Simulation summary

Crystal & Space group & Theory & Result \\
\hline
ZrTiIr2Sb2 & Pm & r2SCAN & distance to the convex hull 12 meV/atom; cohesive energy (E$_{coh}$) 5.96 eV/atom; crystal density 10.5 g/cm3; ΔE$_{f}$ with SOC -0.998 eV/atom \\
Cs$_{2}$CaMnBr$_{6}$ & No. 164 & r²SCAN+U+rVV10 & distance to the convex hull 16 meV/atom; crystal density 4.09 g/cm3 \\
Na$_{4}$Cd$_{3}$PuO$_{8}$ & No. 166 & r2SCAN & distance to the convex hull 56 meV/atom; cohesive energy (E$_{coh}$) 3.92 eV/atom; crystal density 6.32 g/cm3; ΔE$_{f}$ with SOC -1.849 eV/atom \\
Cs$_{2}$La$_{2}$PaSe$_{6}$ & No. 12 & r²SCAN+rVV10 & distance to the convex hull 23 meV/atom; cohesive energy (E$_{coh}$) 4.97 eV/atom; crystal density 4.99 g/cm3; ΔE$_{f}$ with SOC -1.964 eV/atom \\
SrZnSbI & No. 166 & r²SCAN+rVV10 & distance to the convex hull 17 meV/atom; cohesive energy (E$_{coh}$) 3.05 eV/atom; crystal density 5.03 g/cm3; ΔE$_{f}$ with SOC -1.075 eV/atom \\
Mn3(AsO4)2 & P21/c & r²SCAN+U & distance to the convex hull 10 meV/atom; crystal density 4.29 g/cm3 \\
Ag$_{2}$BiPuSe$_{4}$ & No. 10 & r2SCAN & distance to the convex hull 24 meV/atom; cohesive energy (E$_{coh}$) 3.44 eV/atom; crystal density 8.20 g/cm3; ΔE$_{f}$ with SOC -0.725 eV/atom \\
TiRuTe & F-43m & r2SCAN & distance to the convex hull 40 meV/atom; cohesive energy (E$_{coh}$) 5.10 eV/atom; crystal density 8.08 g/cm3; ΔE$_{f}$ with SOC -0.674 eV/atom \\
elpasolite K$_{2}$LiInF$_{6}$ & - & r2SCAN & distance to the convex hull 0.0 meV/atom; cohesive energy (E$_{coh}$) 4.13 eV/atom; crystal density 3.77 g/cm3 \\
Cu$_{2}$ZnHfS$_{4}$ & No. 121 & r2SCAN & distance to the convex hull 69 meV/atom; cohesive energy (E$_{coh}$) 4.38 eV/atom; crystal density 5.26 g/cm3; ΔE$_{f}$ with SOC -0.944 eV/atom \\
Li$_{3}$Ca$_{2}$MoO$_{6}$ & No. 12 & r²SCAN+U & distance to the convex hull 61 meV/atom; crystal density 3.59 g/cm3 \\
CsZnPuCl$_{6}$ & No. 149 & r²SCAN+rVV10 & distance to the convex hull 86 meV/atom; cohesive energy (E$_{coh}$) 3.63 eV/atom; crystal density 3.61 g/cm3; ΔE$_{f}$ with SOC -2.058 eV/atom \\
ScWN$_{3}$ & No. 161 & r2SCAN & distance to the convex hull 49 meV/atom; cohesive energy (E$_{coh}$) 6.38 eV/atom; crystal density 7.78 g/cm3; ΔE$_{f}$ with SOC -1.094 eV/atom \\
Hf1 Sn1 Te3 & No. 62 & r²SCAN+rVV10 & distance to the convex hull 21 meV/atom; cohesive energy (E$_{coh}$) 4.21 eV/atom; crystal density 6.88 g/cm3; ΔE$_{f}$ with SOC -0.671 eV/atom \\
Cu2GaAlO4 & P-3m1 & r2SCAN & distance to the convex hull 10 meV/atom; cohesive energy (E$_{coh}$) 5.09 eV/atom; crystal density 5.75 g/cm3 \\
Ba$_{2}$RhIrO$_{6}$ & No. 12 & r2SCAN & distance to the convex hull 3 meV/atom; cohesive energy (E$_{coh}$) 5.22 eV/atom; crystal density 7.98 g/cm3; ΔE$_{f}$ with SOC -1.861 eV/atom \\
Ag$_{3}$BiO$_{3}$ & No. 80 & r2SCAN & distance to the convex hull 3 meV/atom; cohesive energy (E$_{coh}$) 3.34 eV/atom; crystal density 8.62 g/cm3; ΔE$_{f}$ with SOC -0.505 eV/atom \\
CuFeIrO$_{6}$ & No. 15 & r²SCAN+U & distance to the convex hull 131 meV/atom; crystal density 7.17 g/cm3; ΔE$_{f}$ with SOC -0.893 eV/atom \\
Li$_{2}$NpPuF$_{8}$ & No. 82 & r2SCAN & distance to the convex hull 51 meV/atom; cohesive energy (E$_{coh}$) 5.29 eV/atom; crystal density 6.73 g/cm3; ΔE$_{f}$ with SOC -3.778 eV/atom \\
Tl$_{3}$PuCl$_{6}$ & No. 14 & r²SCAN+U & distance to the convex hull 27 meV/atom; crystal density 5.39 g/cm3 \\
C$_{2}$H$_{12}$Cl$_{4}$N$_{4}$O$_{2}$OsS$_{2}$ & No. 81 & r²SCAN+rVV10 & distance to the convex hull 126 meV/atom; cohesive energy (E$_{coh}$) 3.85 eV/atom; crystal density 2.69 g/cm3; ΔE$_{f}$ with SOC -0.581 eV/atom \\
(ClO$_{2}$)RhF$_{5}$ & No. 14 & r²SCAN+rVV10 & distance to the convex hull 0.0 meV/atom; cohesive energy (E$_{coh}$) 3.01 eV/atom; crystal density 3.78 g/cm3 \\
Rb$_{3}$SrMn$_{2}$F$_{9}$ & No. 164 & r²SCAN+U & distance to the convex hull 32 meV/atom; crystal density 4.07 g/cm3 \\
YZr$_{3}$F$_{15}$ & No. 15 & r2SCAN & distance to the convex hull 1 meV/atom; cohesive energy (E$_{coh}$) 5.95 eV/atom; crystal density 4.28 g/cm3 \\